We ran r2SCAN on MgNi3Si2 (No. 12) and found that its shear modulus is 53 GPa and its elastic modulus is 141 GPa.
We ran MACE-MPA-0 (machine-learned potential) on Hg3ZnSe4 (No. 38) and found that its shear modulus (VRH average) is 14.15 GPa, its E_VRH is 38.19 GPa, its VRH Poisson's ratio is 0.349, its longitudinal sound speed in the polycrystalline material is 2.949 km s⁻¹, its transverse elastic wave velocity in the polycrystal is 1.419 km s⁻¹ and its Debye temperature from elastic wave velocities is 154.6 K.
We ran PBEsol on In2Al2As3Sb (No. 160) and found that its minimum optical phonon frequency ω_min at the Γ point (imaginary modes negative) is 29.11 cm⁻¹.
When Ag4ZnSi2S7 (No. 9) is calculated with HSE06, the computed smallest direct band-gap energy E_g,dir is 2.85 eV, the bandgap calculated with spin–orbit coupling (SOC) is 2.50 eV, the density is 4.31 g/cm^3 and the formation energy with respect to competing phases is 12 meV per atom.
We ran PET-MAD-S 1.6 (machine-learned potential) on BeCu2SnTe4 (No. 82) and found that its minimum optical phonon frequency ω_min at the Γ point (imaginary modes negative) is 58.37 cm⁻¹.
When Ni9Zn2Ge (No. 123) is calculated with r2SCAN, the Re(ε) at 633 nm is -12 and the imaginary part of the dielectric function at 633 nm is 22.
When La2SbS5 (No. 2) is calculated with HSE06, the computed band gap is 0.0 eV.
When Ni5RhPt4 (No. 123) is calculated with r2SCAN, the ε″ (interband, 0.5 eV) is 88, the ε″ (interband, 0.75 eV) is 48, the ε″ (interband, 1 eV) is 40, the ε″ (interband, 1.25 eV) is 36, the ε″ (interband, 1.5 eV) is 33 and the ε″ (interband, 2 eV) is 23.
When Y8Si11 (Imm2) is calculated with r2SCAN, the partial DOS of Y 4d states at E_F per eV and Y atom is 0.58 and the partial DOS of Si 3p states at E_F per eV and Si atom is 0.17.
We ran r2SCAN on NiOsO4 (No. 65) and found that its K_0 is 198 GPa.
We ran r2SCAN+rVV10 on C7H14F3O3STe2 (No. 2) and found that its computed smallest direct band-gap energy E_g,dir is 1.05 eV and its bandgap calculated with spin–orbit coupling (SOC) is 1.09 eV.
We ran PBEsol on LaCu3Sb2 (No. 164) and found that its mean density of states in a window of roughly ±0.2 eV centred on E_F is 0.122 states/eV per atom.